DFT results

Sc3CSe2 (space group P-3m1, trigonal) by r²SCAN -> volume 18 Å³ per atom
NaAmMo2O8 (space group I-4) by r²SCAN -> magnetic moment 0.5 μB per atom
ScZn2In (space group P4/mmm) by r²SCAN -> field gradient Vzz (Sc) -0.43 ×10²¹ V/m², field gradient's asymmetry (Sc) 0.00, quadrupole coupling size (Sc) 2.27 MHz, highest NQR line (Sc) 0.486 MHz, field gradient Vzz (Zn) 2.66 ×10²¹ V/m², field gradient's asymmetry (Zn) 0.05
Ta2RuPt6 (space group C2/m, monoclinic) by r²SCAN -> permittivity at 633 nm (ε1) -0.24, permittivity at 633 nm (ε2) 29
Ba3Al2Sn2, (100)-oriented film, thickness t ≈ 11 Å by vdW-DF2 -> work function 3.5 eV
Ca2Ni17 (space group R-3m) by r²SCAN -> volume 12 Å³ per atom
Tc2OBr2Cl4 (space group C2/m, monoclinic) by r²SCAN+rVV10 -> magnetic moment 0.0 μB per atom
chalcopyrite zinc germanium phosphide (space group I-42d, tetragonal), -1.5% biaxial strain in (001), no Poisson relaxation by DD-RSH-CAM -> calculated band gap 1.8 eV; vs observed: unstrained ZnGeP2 (chalcopyrite, I-42d): band gap 2.2 eV (0 K, direct)
CdCl2·2H2O (space group C2/m, monoclinic) by r²SCAN+rVV10 -> nearest neighbours (O–H) 0.97 Å, nearest neighbours (H–Cl) 2.24 Å, nearest neighbours (Cd–O) 2.27 Å
orthorhombic RuAs2(101) with an orthorhombic PtGeSe(010) overlayer by r²SCAN+rVV10 with HSE06 band edges -> valence offset (film less substrate) -0.12 eV, conduction offset (film less substrate) -0.22 eV
CeAcSbO2 (space group I4mm, tetragonal) by r²SCAN -> field gradient Vzz (O) -1.31 ×10²¹ V/m², field gradient's asymmetry (O) 0.13, quadrupole coupling size (O) 0.811 MHz, highest NQR line (O) 0.242 MHz
Pd6Pt2Al (space group C2/m, monoclinic) by r²SCAN -> formation energy -0.3 eV per atom
Sr2AmTiO6 (space group P4/mmm, tetragonal) by HSE06 -> birefringence at 193 nm on HSE06's bands 0.157, refractive index at 193 nm on HSE06's bands 2.41
thoreaulite (SnTa2O6), Sn_Ta by r²SCAN with HSE06 band edges (remark: further charges may be stable) -> transition level above valence band (0/-1) 0.61 eV, transition level below conduction band (0/-1) 2.42 eV
In2MoO6 (space group P42/mnm, tetragonal), vanadium at the In position, defect formation energy minimized over growth conditions by r²SCAN with HSE06 band edges (remark: further charges may be stable; Its formation energy is below zero at every Fermi level, so either the crystal takes up this defect in bulk, or a competing phase that would limit it isn't listed) -> formation energy with Fermi level in mid gap -2.42 eV
Sr4Al6WO16 (space group I-43m), holes by r²SCAN + spin-orbit coupling -> Seebeck coefficient at 900 K (doping 1e+18 per cm³) 724 μV/K, Seebeck coefficient at 900 K (doping 1e+19 per cm³) 525 μV/K, Seebeck coefficient at 900 K (doping 1e+20 per cm³) 328 μV/K, Seebeck coefficient at 900 K (doping 1e+21 per cm³) 144 μV/K